Formula; Symmetry; Functional; Remark; Result
BiK2Na; Fm-3m, cubic; r2SCAN+rVV10; -; magnetic moment per formula unit 0.00 μB
Al3CsO21Se8; P-62c, hexagonal; r2SCAN+rVV10; -; magnetic moment 0.00 μB per formula unit
MnNbO3; P-1; r2SCAN+U; -; magnetic moment 0.00 μB/formula unit
KCrSe2; R-3m; PBEsol+SOC; -; total magnetic moment 3.0 μB/formula unit
S4VZr; P2/m, monoclinic; DFT (PBE); another spin order may be lower; magnetic moment 1.01 μB per formula unit
AlGdPd; Pnma, orthorhombic; PBEsol+SOC; other calculations of this phase find no net moment; magnetic moment 7.09 μB/formula unit
Fe3Zn5; P4/mmm, tetragonal; r2SCAN meta-GGA; -; magnetic moment 8.05 μB per formula unit
InLa3Te6; Cmc21, orthorhombic; r2SCAN+rVV10; -; total magnetization per formula unit 0.00 μ_B
RhIrSe3; P21/c; r2SCAN+rVV10; -; total spin moment 0.00 μB per formula unit
Bi2Th; P4/nmm, tetragonal; r2SCAN meta-GGA; -; total magnetic moment 0.00 μB per formula unit
La2NNi; Cmcm, orthorhombic; r2SCAN meta-GGA; -; net magnetic moment 0.00 μB/formula unit
Ag3S2SbSe2; C2, monoclinic; HSE06 hybrid DFT; -; magnetic moment 0.00 μB/formula unit
La5ZnSi3; P-62m; r2SCAN meta-GGA; -; magnetic moment 1.90 μB/formula unit
MoSe6V2; P-6m2, hexagonal; r2SCAN+rVV10; another spin order may be lower; net magnetic moment 1.99 μB per formula unit
AsFe3Ni3Sb2; P-6, hexagonal; HSE06 hybrid DFT; not the ground state; total spin moment 7.91 μB per formula unit
BaO6RuScSr; F-43m, cubic; r2SCAN+rVV10; not the ground state; total magnetic moment per formula unit 3.0 μB
O22TaTi6V3; P1, triclinic; r2SCAN+U; -; magnetic moment 0.00 μB per formula unit
SrGa2Br6; Pnma; r2SCAN meta-GGA; -; magnetic moment 0.00 μB per formula unit
FeIr2Rh; I-4m2, tetragonal; LDA (VWN); other calculations of this phase find no net moment; total magnetic moment per formula unit 2.66 μB
Fe2Mn; Fmmm, orthorhombic; AM05; another spin order may be lower; total magnetic moment 4.90 μB per formula unit
Hf7Sn8SiO32; Fmmm; r2SCANh; -; magnetic moment 0.00 μB per formula unit
AlMg2O6V2; C2/m, monoclinic; r2SCAN+rVV10; -; net magnetic moment 0.00 μB/formula unit
AlTi; Pnma, orthorhombic; r2SCAN meta-GGA; -; magnetic moment 0.00 μB/formula unit
GeMo2O8Sn; Imm2, orthorhombic; optB86b-vdW; not the ground state; magnetic moment 3.72 μB per formula unit
BaBi2Co2O; P4/mmm, tetragonal; DFT (PBEsol); another spin order may be lower; magnetic moment per formula unit 2.97 μB
Cu3AsTe4; I-42m; r2SCAN+rVV10; -; net moment 0.00 μB/formula unit
F2INaPb; Cmcm, orthorhombic; HSE06+D3; -; total magnetic moment 0.00 μB/formula unit
Cs2HfInO12V3; P213, cubic; r2SCAN+U; -; total spin moment 0.00 μB per formula unit
LaNi; Fm-3m, cubic; r2SCAN meta-GGA; -; total magnetic moment 0.00 μB per formula unit
BaSr3; Pm-3m; r2SCAN meta-GGA; the magnetic order is undecided; net moment 0.74 μB/formula unit
MoFe2Pt3; P4/mmm; HSE06 hybrid DFT; other calculations of this phase find no net moment; net magnetic moment 7.40 μB/formula unit
AsCuSr; P63/mmc, hexagonal; r2SCAN+rVV10; -; magnetic moment 0.00 μB per formula unit